First-principles data

r²SCAN with HSE06 band edges run on rhombohedral As6O24SrZr4 in R-3, rhombohedral, V_Sr finished: ε(2+/+) − E_v = 0.23 eV, E_c − ε(2+/+) = 6.18 eV, ε(−/2−) − E_v = 1.73 eV, E_c − ε(−/2−) = 4.67 eV
r2SCAN run on orthorhombic Hf2MgO5 in Cmcm, orthorhombic finished: directionally averaged linear thermal expansion coefficient α_L at 100 K = 1.6 ppm/°C, directionally averaged linear thermal expansion coefficient α_L at 200 K = 4.1 ppm/°C, directionally averaged linear thermal expansion coefficient α_L at 300 K = 5.4 ppm/°C, directionally averaged linear thermal expansion coefficient α_L at 400 K = 6.2 ppm/°C, directionally averaged linear thermal expansion coefficient α_L at 500 K = 6.6 ppm/°C, directionally averaged linear thermal expansion coefficient α_L at 700 K = 7.0 ppm/°C
r2SCAN run on cubic AlMnNiPd in F-43m, cubic finished: real permittivity ε′ at 633 nm = -1.7, imaginary part of the dielectric constant at a wavelength of 633 nm = 10
r2SCAN run on monoclinic ordered Rb0.5K0.5O in C2/c, monoclinic, +0.75% strain applied along the [001] axis finished: lowest optical phonon frequency at Γ (imaginary shown as negative) = 66.81 cm⁻¹
r2SCAN run on tetragonal Re2Si2Y in I4/mmm, tetragonal finished: G-modulus = 47 GPa, elastic modulus (E) = 129 GPa
HSE06 run on monoclinic ordered In0.5Ga1.5CuO3 in C2/m, monoclinic finished: V/N = 11.8 Å³/atom
r2SCAN run on CaPd2Au in P4/mmm finished: real permittivity ε′ at 633 nm = 1.5, imaginary part of the dielectric constant at a wavelength of 633 nm = 20
r2SCAN run on TaMoRuCo5 in Pmm2 finished: V/N = 12.0 Å³/atom
r2SCAN run on monoclinic Ag3BaGa2 in C2/m, monoclinic finished: ρλ product along the least favorable axis = 30.1 ×10⁻¹⁶ Ω m²
TASK run on tetragonal Al6MoO16Sr4 in I-4m2, tetragonal finished: theoretical TASK lowest direct band gap minus fundamental band gap = 0.00 eV
r2SCAN run on cubic EuH3Pd(110) surface in Pm-3m, cubic, a half-occupied layer of H termination above EuPdH finished: out-of-plane displacement of outer hydrogen atoms (positive away from the slab centre) = -0.28 angstrom
r2SCAN run on monoclinic Cd2F8Rh in C2/m, monoclinic finished: electric field gradient V_zz at Cd = 6.10 ×10²¹ V/m², asymmetry parameter of the electric field gradient at Cd = 0.49, electric field gradient V_zz at Rh = -21.1 ×10²¹ V/m², asymmetry parameter of the electric field gradient at Rh = 0.42
r2SCAN run on ZrPtAgIn in F-43m finished: average Bader volume per Zr atom = 13.8 Å^3, average Bader volume per Pt atom = 24.2 Å^3, average Bader volume per Ag atom = 18.5 Å^3, average Bader volume per In atom = 17.4 Å^3
r²SCAN+rVV10 run on rhombohedral Sb2Te3(0001) with an orthorhombic BaSiO3(001) overlayer finished: ideal work of separation (W_sep) = 0.275 J/m², minimum atom–atom distance between film and substrate = 3.03 angstrom, potential step due to the interface dipole = -0.320 eV
r2SCAN run on half-Heusler HfRhAs in F-43m, (110) surface finished: r2SCAN molecular adsorption energy of N2 = -0.81 eV
r2SCAN run on triclinic N4Sr4Zr in P-1, triclinic finished: average Bader volume per Sr atom = 19.5 Å^3, average Bader volume per Zr atom = 13.9 Å^3, average Bader volume per N atom = 21.5 Å^3
r2SCAN run on trigonal AgF6RbTi in P312, trigonal finished: V/N = 18.7 Å³/atom
r2SCAN run on monoclinic ordered CuGaTe0.5Se1.5 in C2, monoclinic finished: energy above the convex hull = 14 meV/atom, atomization energy per atom = 3.42 eV atom⁻¹, mass density = 5.66 g/cm^3, spin-orbit-corrected formation energy per atom = -0.500 eV atom⁻¹
r²SCAN+rVV10 run on orthorhombic Br2IORb5 in Immm, orthorhombic finished: K_0 = 15 GPa
r2SCAN run on monoclinic Au2PdPtSr8 in P2/m, monoclinic finished: density of states at the Fermi level with spin-orbit coupling = 0.52 per eV per atom
r²SCAN+U run on triclinic BaCr2O14P4 in P-1, triclinic, temperature: 600 K finished: κ_L along a in a single 100 nm grain = 2.2 W/(m K), lattice thermal conductivity along the b axis within a single 100 nm grain = 2.1 W/(m K), c-axis lattice thermal conductivity of a single 100 nm grain = 2.0 W/(m K)
N12 run on hexagonal P2RuSc6 in P-62m, hexagonal finished: V/N = 18.1 Å³/atom
SevenNet-0 (machine-learned potential) run on cubic ordered Hf0.5Ti0.5Ru in Fm-3m, cubic, -1.2% (001) biaxial strain finished: V/N = 15.8 Å³/atom
r²SCAN+U run on monoclinic Cs2K5Mo3O13 in P2/c, monoclinic finished: K_0 = 21 GPa
HSE06 run on rutile O2Ti, Cu_Ti (remark: further charges may be stable) finished: ε(−/2−) − E_v = 0.96 eV, E_c − ε(−/2−) = 2.44 eV, ε(2−/3−) − E_v = 2.87 eV, E_c − ε(2−/3−) = 0.53 eV
B3LYP run on α-P4S3 (remark: it relaxed far from the starting structure) finished: theoretical band gap = 4.59 eV
r²SCAN+rVV10 run on triclinic Am2(C2O4)3·6H2O in P-1, triclinic finished: formation energy from the elements = -1.46 eV atom⁻¹
r2SCAN run on kyawthuite (BiSbO4) in C2/c, at 300 K finished: 50% quantile of the κ_L-weighted phonon frequency distribution = 49 cm⁻¹, 90% quantile of the κ_L-weighted phonon frequency distribution = 310 cm⁻¹
r2SCAN run on monoclinic ordered Al0.5In0.5P0.25As0.75 in C2/m, monoclinic, +1.2% (001) biaxial strain finished: lowest optical phonon frequency at Γ (imaginary shown as negative) = 42.22 cm⁻¹
HSE06 run on Li3BO3 in P21/c finished: theoretical band gap = 7.27 eV
PBEsol run on rhombohedral CCrNZr in R3m, rhombohedral (remark: not the ground state) finished: second-order elastic constant C12 = 135.5 GPa, second-order elastic constant C13 = 133.3 GPa, second-order elastic constant C33 = 411.1 GPa, second-order elastic constant C44 = 174.2 GPa, largest local spin magnetic moment μ_spin = 1.963 μB, ν (Hill average) = 0.222
r2SCAN run on lanthanum iron garnet (Fe5La3O12) finished: formation energy from the elements = -2.51 eV atom⁻¹